[r²SCAN with HSE06 band edges] Cu2SiS3 (Cmc21), S on Si's site: number of unpaired spins in charge state 0 = 0.00, number of unpaired spins in charge state -1 = 1, number of unpaired spins in charge state -2 = 0.00
[r²SCAN+rVV10 with HSE06 band edges] Sr3AlP3 (Cmce), La on Sr's site, site 16g at 0.18 0.18 0.87: number of unpaired spins in charge state +1 = 0.00, number of unpaired spins in charge state 0 = 1